First-principles data

compound  symmetry  method  mean electron effective mass [electron masses]
Ba3SiBr2  C2/m, #12  r2SCAN+rVV10  0.40
ordered Rb0.5Na0.5Ag2AuS2  C2/m, #12  HSE12  0.39
Cs2ZrP2  Ibam, #72  r2SCAN+rVV10  0.62
NaYI4  P2/m, #10  r2SCAN+rVV10  1.00
Rb2Y2USe6  C2/m, #12  r2SCAN+rVV10  8.30
Gd3SbO3  C2/m, #12  r2SCAN meta-GGA  2.50
TlZn2F5  Cmcm, #63  r2SCAN meta-GGA  0.82
FrLuO2  P6_3/mmc, #194  GGA-PBEsol  0.38
Na3IrO4  Cmmm, #65  r2SCAN meta-GGA  14.00
Sm2As4O9  P-1, #2  r2SCAN meta-GGA  2.00
KLiTiTe3  P2_1/m, #11  r2SCAN+rVV10  1.00
SrCI  C2/m, #12  r2SCAN+rVV10  0.94